DFT results

## CsLa2AgS4 (space group Cmcm)
r2SCAN+SOC results
valence spin splitting: 0.00 meV
valence spin splitting coefficient α: 0.00 eV Å
conduction spin splitting: 0.00 meV
conduction spin splitting coefficient α: 0.00 eV Å

## MgSe (space group #87)
r2SCAN+SOC results
valence spin splitting: 0.00 meV
valence spin splitting coefficient α: 0.00 eV Å
conduction spin splitting: 0.00 meV
conduction spin splitting coefficient α: 0.00 eV Å